r2SCAN run on ScOsH5 (space group Cmcm) finished: mh* (∥ c) = 0.43 m0, mh* along a = 9.8 m0, hole mass along the b-axis = 38 m0
r²SCAN+rVV10 run on BaSrMnTe3 (space group Pnma) finished: mh* (∥ c) = 1.7 m0, mh* along a = 2.1 m0, hole mass along the b-axis = 3.8 m0